Computed values

At the r²SCAN level, YNi2Ga2 [Fddd] shows a conventional cell volume of 663.2 Å³ and a number of atoms in the cell of 40. According to r²SCAN, Ti3Se [Pm-3n] has a conventional cell volume (8 atoms) of 125.6 Å³.